RPBE predicts that a HfTaB3(010) slab (Cmcm) (slab: large) has a RPBE-calculated adsorption energy E_ads for OH of -1.942 eV.